First-principles data

Formula & Symmetry & Method & Remark & Result \\
\hline
trigonal Sn$_{3}$Ge$_{4}$C & P3m1 & SevenNet-0 (machine-learned potential) & doubtful: it relaxed to a cell whose proportions differ from the given one's by over 8% & conventional cell volume (Z = 1) 191.8 Å³; volume per atom 23.97 Å³ \\
monoclinic Ru$_{2}$Y$_{2}$Ge & C2/c & r²SCAN & - & conventional cell volume 401.6 Å³; number of formula units Z 4 \\
SrAsF & Cmcm & r²SCAN & - & conventional cell volume 248.5 Å³; number of atoms in the cell 12; volume per atom 20.70 Å³ \\
trigonal ordered ZnS$_{0.25}$Se$_{0.5}$Te$_{0.25}$ & P3m1 & Stillinger-Weber (force field) & - & conventional cell volume 189.2 Å³; number of atoms in the cell 8 \\
tetragonal ZrY$_{2}$Sb$_{2}$ & I4/mmm & r2SCAN+rVV10 & - & conventional cell volume 539.0 Å³; number of atoms in the cell 20; volume per atom 26.95 Å³ \\
orthorhombic Ba$_{4}$OSe$_{3}$ & Pmm2 & r2SCAN+rVV10 & - & conventional cell volume (8 atoms) 263.2 Å³ \\
monoclinic Ga$_{3}$LaTe$_{6}$ & C2/c & r2SCAN+rVV10 & - & conventional cell volume (40 atoms) 1304 Å³ \\
Nb3B2 & P4/mbm & GGA-PBEsol & - & conventional cell volume (Z = 2) 124.3 Å³ \\